compound	symmetry	functional	remark	net moment [μB per formula unit]
Fe2GaC	C2/m	DFT-PBEsol	not the ground state; doubtful: it relaxed to a cell whose proportions differ from the given one's by over 8%	1.62
Gd1 Na1 S1 Se1	R3m	DFT-PBE	another spin order may be lower	7.0
Sc4HfAu5	P4/mmm	DFT-r2SCAN	-	0.61
TiAu2In	P4/mmm	DFT-HSE06	another spin order may be lower	1.00
Hg1 Rb2 Se8 U3	P1	r²SCAN+rVV10	-	2.00
Cu3 Hg1 I3 Te1	R3m	DFT-r2SCAN	-	0.00
CsYAc2Sb2Te2	R-3m	r²SCAN+rVV10	-	0.00
Ag3 Dy3 Ge1 Si2	P-62m	PBEsol+SOC	another spin order may be lower	14.17
Co1 Fe3 Pt2	P2/m	vdW-DF2	another spin order may be lower	10.35
Li1 Nb1 Ni2 O6	R3	DFT-r2SCAN	-	0.00
MoAgCl6	R-3	AM05	-	1.00
Ba1 Cu1 Mn1 O3	C2/c	DFT-r2SCAN	-	0.00
La1 Na1 O4 V1	P4/nmm	vdW-DF-cx	not the ground state	0.76
HfFe4P12	Im-3	DFT-r2SCAN	-	0.00
ZnInAlSnN4	P21	r²SCAN+rVV10	-	0.00
B2AsP	P-4m2	DFT-r2SCAN	-	0.00